DFT-r2SCAN gives Pd₂NiTe₂ (space group Ibam) a S_vib at 50 K of 31.0 J/(mol K), a S_vib at 100 K of 84.0 J/(mol K), a S_vib at 200 K of 158.0 J/(mol K), a S_vib at 298 K of 205.5 J/(mol K), a S_vib at 600 K of 291.0 J/(mol K) and a S_vib at 1000 K of 354.5 J/(mol K).